Computed values

r2SCAN gives 155Gd Mössbauer spectroscopy of WGdBaKO$_{6}$ (space group F$\bar{4}$3m) a δ(Gd) relative to the SmPd$_{3}$ source of 0.47 mm/s and an eQV_zz(Gd) of 0.00 mm/s.